| Formula | Symmetry | System | Functional | Remark | Result |
|---|---|---|---|---|---|
| monoclinic HfO2 | P21/c | N_O-Si_Hf pair | HSE06 | the host may rearrange around N_O(+3) | E_b (energy released on pairing) for N_O^+3 + Si_Hf^0 → (N_O-Si_Hf)^+3 2.82 eV |
| HfZrO4 | Pc | La_Zr-Ta_Hf pair, ordered alloy phase | r2SCAN | the host may rearrange around La_Zr–Ta_Hf(+2); the host may rearrange around La_Zr(+1) | E_b (energy released on pairing) for La_Zr^+1 + Ta_Hf^+1 → (La_Zr-Ta_Hf)^+2 0.04 eV |